DFT results

| Compound | Symmetry | System | Functional | Remark | Resistivity from phonons at 300 K (in the basal plane) [μΩ cm] | Resistivity from phonons at 300 K (along c) [μΩ cm] | Electron-phonon coupling constant λ | Electrons' mean free path at 300 K [nm] |
|---|---|---|---|---|---|---|---|---|
| Ge1 Ni3 Si2 Ti3 | #189 | at the lattice parameters of Ti₃Pd₃GeSi₂ | DFT (r2SCAN) | doubtful | 258.7 | 109.5 | 0.557 | 1.749 |